monoclinic Rh₂Ge₃ in C2/m, #12 by r2SCAN → E_form -0.4 eV/atom
NaZn2(SeO3)2(OH) in Pnma by r2SCAN → E_form -1.3 eV/atom
orthorhombic V₄KO₁₀ in Cmcm, #63 by vdW-DF-cx → E_form -2.4 eV/atom
tetragonal Cu₄AgBa₂Sb₃ in P-4m2, #115 by BEEF-vdW (remark: doubtful: it includes the strain energy of another functional's geometry) → E_form -0.4 eV/atom